Computed values

With BEEF-vdW, we obtain for LaRu2Ge2N (space group No. 69) a unit-cell volume (24 atoms) of 429.6 Å³.

Calculations on LiNi (space group No. 221) with SevenNet-0 (machine-learned potential) yield a conventional cell volume of 21.46 Å³, a number of atoms in the cell of 2 and a volume per atom of 10.73 Å³.

Calculations on YbReMnSb2 (space group No. 156) with PBE yield a unit cell volume of 115.4 Å³, a number of formula units Z of 1 and a volume per atom of 23.07 Å³.

Calculations on Si2GeO6 (space group No. 5) with MACE-MPA-0 (machine-learned potential) yield a cell volume V of 244.8 Å³ and a number of atoms in the cell of 18.

Calculations on rock-salt CsCl (space group Fm-3m) with PET-OMAD-S (machine-learned potential) yield a conventional cell volume (Z = 4) of 326.9 Å³.

Calculations on RbSr2BiO5 (space group No. 71) with r²SCAN yield a unit-cell volume of 312.2 Å³, a number of atoms in the cell of 18 and a volume per atom of 17.34 Å³.

With r2SCAN+rVV10, we obtain for Ba4SiAt4 (space group No. 12) a cell volume V of 868.9 Å³ and a number of formula units Z of 2.

Calculations on LuTiN2 (space group No. 166) with HSE03 yield a unit cell volume (hexagonal axes) of 133.4 Å³ and a number of formula units Z of 3.

Calculations on Nb5CoZn4 (space group No. 123) with PBEsol yield a volume of the unit cell (10 atoms) of 151.4 Å³ and a volume per atom of 15.14 Å³.

With MACE-MPA-0 (machine-learned potential), we obtain for SrAu2Sn2 (space group No. 11) a volume of the conventional unit cell (10 atoms) of 261.0 Å³.

Calculations on Ti2Ta2C3 (space group No. 12) with PET-OMAD-S (machine-learned potential) yield a volume of the conventional unit cell of 164.2 Å³ and a number of formula units Z of 2.

Calculations on Ca2SnMg2Se5 (space group No. 107) with PBEsol yield a volume of the unit cell (20 atoms) of 476.8 Å³.

With PW91, we obtain for GeO2 (space group No. 141) a cell volume of 130.3 Å³ and a number of formula units Z of 4.

Calculations on 2H-WTe2 (space group P63/mmc) with vdW-DF2 yield a volume of the unit cell (6 atoms) of 177.4 Å³.

Calculations on RbNiPF6 (space group No. 143) with PBEsol yield a unit-cell volume (9 atoms) of 157.7 Å³.

Calculations on Li2MnF5 (space group P-1) with r2SCAN+rVV10 yield a unit-cell volume (16 atoms) of 174.4 Å³.

Calculations on BeTe (space group No. 225) with PBEsol yield a unit-cell volume (Z = 4) of 149.2 Å³.

With MACE-MPA-0 (machine-learned potential), we obtain for Ta5Ru (space group C2/m) a unit-cell volume of 208.8 Å³ and a number of formula units Z of 2.

Calculations on WTlOBr4 (space group C2/m) with r2SCAN+rVV10 yield a cell volume of 362.3 Å³ and a number of formula units Z of 2.

With r²SCAN, we obtain for Cu16Be3Al2 (space group No. 225) a volume of the conventional unit cell (Z = 12) of 2868 Å³.

With MEAM (force field), we obtain for Ni3Al4 (space group No. 12) (remark: doubtful: it relaxed to a cell whose proportions differ from the given one's by over 8%) a volume of the conventional unit cell (Z = 2) of 195.3 Å³ and a volume per atom of 13.95 Å³.

With SOGGA, we obtain for RhNiZn2 (space group P4/mmm) a unit cell volume (Z = 1) of 49.24 Å³.

Calculations on Sc2Zr3N4 (space group No. 164) with rSCAN yield a unit cell volume of 118.1 Å³ and a number of atoms in the cell of 9.

Calculations on Y4Pt4SnGe3 (space group P-43m) with MACE-MPA-0 (machine-learned potential) yield a volume of the conventional unit cell of 276.4 Å³ and a number of atoms in the cell of 12.